Calculated properties

crystal & symmetry & case & method & remark & result \\
\hline
TiNi$_{4}$Rh intermetallic & P6/mmm, No. 191 & - & r²SCAN & - & worst-axis resistivity scaling figure of merit ρ$_{0}$ × λ 16.9 ×10⁻¹⁶ Ω m²; spin polarization of the current -17 % \\
samarium bismuth oxide (Sm$_{3}$BiO$_{3}$) & C2/m, No. 12 & - & r²SCAN & - & effective hole mass parallel to b 0.10 m₀; effective mass of holes at 17° to the bc-plane normal 2.9 m₀; m$_{h}$ at 17° to [001] 5.4 m₀ \\
Sc2Mg5In & Amm2 & - & r²SCAN & - & Sc 3d electron count per atom (filled states) 2.2; occupied Sc 3d band center relative to the Fermi level -1.07 eV; In 5s electron count per atom (filled states) 1.5; occupied In 5s band center relative to the Fermi level -5.82 eV; In 5p electron count per atom (filled states) 3.4; occupied In 5p band center relative to the Fermi level -2.35 eV \\
Ni$_{4}$IrPd intermetallic & P4/mmm, No. 123 & - & r²SCAN & - & imaginary part of the interband dielectric function at 0.5 eV 125; imaginary part of the interband dielectric function at 0.75 eV 69; imaginary part of the interband dielectric function at 1 eV 52; imaginary part of the interband dielectric function at 1.25 eV 43; imaginary part of the interband dielectric function at 1.5 eV 35; imaginary part of the interband dielectric function at 2 eV 20 \\
manganese iron cobalt boride (Mn$_{2}$FeCo$_{5}$B$_{4}$) & Cm, No. 8 & neutral point defect Mn$_{Co}$ (site 4 of 5), 36-site supercell & r²SCAN & - & electronic DOS in a window of about ±0.4 eV centered on the Fermi energy 0.524 states/eV per atom; spin polarization near E$_{F}$ -35.03 %; net spin magnetisation per cell 47.08 μB; largest single-site spin moment (m$_{max}$) 3.023 μB \\
a-HfO$_{2}$ with an IrRe overlayer & - & - & r2SCAN with HSE06 band edges & a learned potential made the glass; doubtful & φ$_{Bp}$ 3.33 eV \\
Sr2MgIr4Sb3 & P-4m2 & - & r²SCAN & - & ω$_{p}$ 3.32 eV; root mean square (RMS) electron velocity on the Fermi surface 3.52 ×10⁵ m/s; figure of merit ρ$_{0λ}$ 19.8 ×10⁻¹⁶ Ω m²; minimum plasma frequency 2.97 eV; largest principal plasma frequency 3.49 eV; product of resistivity and electron mean free path along the most favourable axis 17.2 ×10⁻¹⁶ Ω m² \\
film of ZrO$_{2}$ (001) [P4$_{2}$/nmc] on Cu$_{2}$ZnSiTe$_{4}$ (001) [I$\bar{4}$2m] & - & - & r2SCAN+rVV10 & - & work of separation 0.51 J/m2; shortest distance across the interface 1.98 Å; dipole potential step across the interface -0.43 eV \\
YCuAu & Cmcm & - & r²SCAN & - & D(E$_{F}$) with spin-orbit interaction 0.42 per eV per atom \\
Cr3 Cu1 O16 P4 & Pm, No. 6 & at T = 300 K & r2SCAN+U & - & median mean free path (MFP) of heat-conducting phonons 70 nm; median phonon group velocity (heat-carrying modes) 3.8 km s⁻¹; median τ$_{ph}$ (heat carriers) 18 ps \\
calcium yttrium silicide (CaY$_{3}$Si$_{8}$) & P$\bar{4}$m2, No. 115 & - & r²SCAN & - & unscreened Drude plasma energy 4.69 eV; minimum principal-axis bare plasma energy ħω_p,min 3.45 eV; lowest volume plasmon energy E$_{p}$ 15.74 eV; plasmonic quality factor −ε$_{1}$/ε$_{2}$ at 633 nm 0.21; solar absorptivity of the opaque material 38 %; luminous transmittance of a 10 nm thick film 24 % \\
langbeinite-type Rb$_{2}$Cd$_{2}$(SO$_{4}$)$_{3}$ & - & - & r²SCAN & - & energy above the hull (EAH) 0.0 meV per atom; E$_{coh}$ 4.19 eV/atom; volumetric mass density 4.04 g/cm³ \\